Computed values

[rev-vdW-DF2] hexagonal Sn2CuAu (P-6m2) (remark: doubtful): density of states within about 0.4 eV of the Fermi energy = 0.307 states/eV per atom
[DFT (PBEsol)] rock-salt scandium monoselenide (Fm-3m): density of states within about 0.4 eV of the Fermi energy = 0.579 states/eV per atom
[DFT (PBEsol)] orthorhombic TaTiBa2O6 (Cmmm), nitrogen incorporated on the oxygen sublattice (next to 2 Ti), substituted fraction x = 1/18: density of states within about 0.4 eV of the Fermi energy = 0.181 states/eV per atom
[DFT (PBEsol)] orthorhombic NbRuO4 (Cmmm), chlorine incorporated on the oxygen sublattice (next to 2 Nb and 1 Ru), substituted fraction x = 1/16: density of states within about 0.4 eV of the Fermi energy = 0.553 states/eV per atom
[DFT (PBEsol)] TaMoN2 (P-6), W substituting for Mo (site 2 of 3), 1 in 9: density of states within about 0.4 eV of the Fermi energy = 0.495 states/eV per atom
[rev-vdW-DF2] rhombohedral VTa2B6 (R-3m): density of states within about 0.4 eV of the Fermi energy = 0.395 states/eV per atom
[DFT-LDA] Nb2VB6 (R-3m): density of states within about 0.4 eV of the Fermi energy = 0.402 states/eV per atom, mixing enthalpy with respect to P6/mmm NbB2 and P6/mmm VB2 = 33.13 meV per atom
[optB88-vdW] BiTaS4 (P-6m2), Sn substituting for Bi, 1 in 4: density of states within about 0.4 eV of the Fermi energy = 0.591 states/eV per atom